Crystal & Symmetry & Case & Method & Remark & Result \\
\hline
zinc-blende beryllium polonide & - & temperature: 600, bands: hse06, carriers: holes, doping: 19 & strained cells' levels (r2SCAN, without spin-orbit coupling) & - & hole deformation potential 2.0 eV \\
MgCu8Sn3 & P3m1 & - & r2SCAN meta-GGA & - & unscreened intraband plasma energy 5.37 eV; smallest principal Drude plasma energy ħω_p 5.11 eV; energy of the lowest-lying plasmon 14.09 eV; negative of the ratio of the real to the imaginary part of the permittivity at 633 nm 0.90; solar energy absorption of an opaque layer 25 %; visible transmittance T$_{vis}$ at a film thickness of 10 nm 19 % \\
Li$_{2}$GeTeO$_{6}$ & R3 & - & r2SCAN meta-GGA & - & crystal density 4.96 g/cm³; ΔE vs. competing phases -19 meV atom⁻¹; cohesive energy 4.38 eV per atom \\
BaCd$_{2}$CuO$_{4}$ & Amm2 & - & MACE-MPA-0 (machine-learned potential) & - & ω$_{max}$(Γ) of the simulation cell 570.7 1/cm \\
AgSnGaF$_{6}$ & P3 & (0001) in-plane biaxial strain of -1.5% & HSE06+BSE & - & ground-state direct-exciton binding energy 2.355 eV; optical gap (lowest bright exciton) 4.529 eV; n(589 nm) with excitonic effects 1.866 \\
Cu$_{2}$ZnSnSe$_{2}$S$_{2}$ & Fmm2 & electrons as charge carriers & r2SCAN + SOC & The undoped crystal's own electrons and holes change the coefficient by 10 μV/K or more up to 10¹⁹ per cm³ at 600 K and up to 10¹⁹ at 900 K, and the second set's often at heavier doping and lower temperature too. Those values hang on the gap, and on giving electrons and holes the same relaxation time. r2SCAN usually makes a gap too narrow. HSE06 gives these bands a gap of 0.82 eV & S at carrier concentration 1e+18 cm⁻³ and T = 600 K -109 uV/K; S at carrier concentration 1e+19 cm⁻³ and T = 600 K -139 uV/K; S at carrier concentration 1e+20 cm⁻³ and T = 600 K -109 uV/K \\
V$_{8}$Mo & I4/mmm & - & r2SCAN+SOC & - & mean density of states in a window of roughly ±0.2 eV centred on E$_{F}$ 1.461 states/eV per atom \\
Ca$_{4}$Ni$_{4}$Ge$_{3}$(010) surface & Cmcm & terminated by 2 Ca, with half a layer of Ca, Ge and 2 Ni beneath & r2SCAN meta-GGA & - & direction-averaged surface stress (tensile positive) 1.2 N/m \\
CuWO$_{3}$F$_{2}$ & P2$_{1}$/m & - & r2SCAN meta-GGA & - & second-order elastic constant C$_{44}$ 86.0 GPa; second-order elastic constant C$_{55}$ 44.4 GPa; second-order elastic constant C$_{66}$ 39.3 GPa; second-order elastic constant C$_{15}$ -14.1 GPa; second-order elastic constant C$_{25}$ -3.9 GPa; second-order elastic constant C$_{35}$ -40.3 GPa \\
layered lithium niobite & - & - & GW (G₀W₀@HSE06) & - & theoretical band gap 2.70 eV \\
Ti$_{3}$Sn$_{2}$O$_{10}$(100) surface & Cmm2 & - & r2SCAN meta-GGA & - & E$_{surf}$ 0.85 J/m2 \\
AgIrS$_{2}$ & P2$_{1}$/m & - & r2SCANh & - & theoretical direct gap E$_{g}$^dir 2.00 eV; theoretical band gap with SOC 1.73 eV; crystal density 7.74 g/cm³; ΔE vs. competing phases -30 meV atom⁻¹ \\